Formula	Symmetry	Method	Result
Ba2InTe4	P21/m	DFT-r2SCAN	cell volume (14 atoms) 543.8 Å³
MnMo₂O₇	P312, trigonal	DFT-r2SCAN	cell volume (Z = 1) 185.1 Å³